| Compound | Symmetry | System | Functional | Remark | Result |
|---|---|---|---|---|---|
| BaPd2Cu3 | P6/mmm | neutral barium self-interstitial (Ba_i), 36-atom supercell | HSE06 | - | near-Fermi-level density of states (DOS, window half-width ≈ 0.4 eV) 0.250 states/eV per atom |
| Bi6Al5IrTe6O36 | P321 | - | r2SCAN | - | atomic volume 13 Å^3/atom |
| Sr6CaHf(BO3)6 | R-3 | silicon at the boron position (Si_B) | r2SCAN with HSE06 band edges | - | (+1/-1) CTL above the VBM 4.77 eV; (+1/-1) CTL below the CBM 1.70 eV |
| BiMgVO5 | P21/c | Bi vacancy | r2SCAN with HSE06 band edges | further charges may be stable | (+2/+1) CTL above the VBM 0.95 eV; (+2/+1) CTL below the CBM 3.44 eV; (+1/0) CTL above the VBM 1.20 eV; (+1/0) CTL below the CBM 3.20 eV; (0/-2) CTL above the VBM 1.54 eV; (0/-2) CTL below the CBM 2.86 eV |
| Sr2NiCu3Sb4 | P-4m2 | - | r2SCAN | - | density of states at the Fermi energy including spin-orbit interaction 0.41 per eV per atom |
| Mg2PbMnO6 | R3 | lithium at the magnesium position (Li_Mg) (site 1 of 2), on 1 of 8 sublattice sites | HSE06 | - | computed widest gap in the density of states around EF 2.179 eV; computed E_LUMO − E_HOMO 0.000 eV; total spin magnetic moment of the cell 11 μ_B; maximum local spin moment 2.998 μ_B |
| alpha-AlF3 | R-3c | holes | HSE06 with spin–orbit coupling | The holes are so heavy that they may hop rather than move in bands, which the calculation assumes | S (600 K, doping 1e+18 cm⁻³) 888 μV/K; S (600 K, doping 1e+19 cm⁻³) 690 μV/K; S (600 K, doping 1e+20 cm⁻³) 492 μV/K; S (600 K, doping 1e+21 cm⁻³) 295 μV/K |
| ZnSe(100) deposited on orthorhombic BaTiO3(100), coincidence cell 2 | - | - | r2SCAN+rVV10 | - | work per unit area to separate the interface into two free surfaces 1.13 J/m2; shortest interatomic distance across the interface 1.92 Å; interface dipole barrier 0.161 eV |